When trigonal SrBi₂O₆ in P3̄1m, no. 162 is calculated with HSE06+D3, the volume of the conventional unit cell is 138.4 Å³ and the number of atoms in the cell is 9.
We ran r2SCAN on tetragonal BaTi₂Rh₂ in I4/mmm, no. 139 and found that its volume of the conventional unit cell (Z = 2) is 221.0 Å³.
We ran r²SCAN+U on BaDy2CoO5 in Pnma and found that its volume of the conventional unit cell (36 atoms) is 495.4 Å³ and its volume per atom is 13.76 Å³.
When monoclinic WMoGeSi₃ in Cm, no. 8 is calculated with HSE06, the volume of the conventional unit cell (12 atoms) is 164.3 Å³ and the volume per atom is 13.69 Å³.